Calculated properties

ZnCrO4 [I-4, tetragonal] by r2SCAN+U => volumetric mass density 2.66 g/cc, decomposition energy (negative if stable) 62 meV per atom
ReGa4 [Im-3m, cubic] by r2SCAN meta-GGA => volumetric mass density 8.11 g/cc, decomposition energy (negative if stable) -68 meV per atom, cohesive energy 3.92 eV per atom, electronic density of states at the Fermi level N(EF) 0.36 per eV per atom
KCo2Te2 [I4/mmm, tetragonal] by r2SCAN meta-GGA => volumetric mass density 5.43 g/cc, cohesive energy 3.32 eV per atom, electronic density of states at the Fermi level N(EF) 0.315 per eV per atom
ordered Ta1.5Nb1.5Sn [R32, rhombohedral] by DFT (PBE) => volumetric mass density 11.68 g/cc, decomposition energy (negative if stable) 1 meV per atom, cohesive energy 6.57 eV per atom, electronic density of states at the Fermi level N(EF) 1.60 per eV per atom